First-principles data

Calculations on orthorhombic GaPdSc (space group Pnma, no. 62) with r2SCAN meta-GGA yield a bulk modulus B0 of 115 GPa. With DFT (PBEsol), we obtain for cubic AlCr6P (space group Pm-3, no. 200) a bulk modulus B0 of 253 GPa. With DFT (PBEsol), we obtain for hexagonal FeSc6Sb2 (space group P-62m, no. 189) a bulk modulus B0 of 82 GPa. With r2SCAN+rVV10, we obtain for monoclinic Na8As2S (space group C2/m, no. 12) a bulk modulus B0 of 24 GPa. With r2SCAN meta-GGA, we obtain for SrLaMg2 (space group P4/mmm) a bulk modulus B0 of 27 GPa. Calculations on Sc2ZnO4 spinel with r2SCAN meta-GGA yield a bulk modulus B0 of 165 GPa. Calculations on Ba2Mg3Si4 (space group C2/m) with r2SCAN meta-GGA yield a bulk modulus B0 of 53 GPa. Calculations on rhombohedral La2Ge2Se (space group R-3m, no. 166) with HSE06 hybrid DFT yield a bulk modulus B0 of 67 GPa. With r2SCAN meta-GGA, we obtain for tetragonal Pd2SrSbAs (space group I4/mmm, no. 139) a bulk modulus B0 of 87 GPa. Calculations on Tb2Pd2In (space group P4/mbm) with r2SCAN meta-GGA yield a bulk modulus B0 of 93 GPa. Calculations on cubic K (space group Im-3m, no. 229) (on the r2SCAN structure) with RPA yield a bulk modulus B0 of 4 GPa. Experiment gives it a bulk modulus of 3.2 GPa (bcc, 298 K). With r2SCAN meta-GGA, we obtain for trigonal AgAsF6 (space group P-31c, no. 163) a bulk modulus B0 of 16 GPa. Calculations on tetragonal CuPdNi2N (space group P4/mmm, no. 123) with r2SCAN meta-GGA yield a bulk modulus B0 of 209 GPa. Calculations on tetragonal LiNi8 (space group I4/mmm, no. 139) with DFT (PBEsol) yield a bulk modulus B0 of 188 GPa. Calculations on L10 IrV with BLYP yield a bulk modulus B0 of 244 GPa. With vdW-DF2, we obtain for monoclinic InRbCs2F4 (space group P2/m, no. 10) a bulk modulus B0 of 28 GPa.